Simulation summary

Task: estimate the r²SCAN+D4 result for hexagonal AsSeCl (P63mc, hexagonal).
Answer: unit cell volume (Z = 2) 145.0 Å³ and volume per atom 24.17 Å³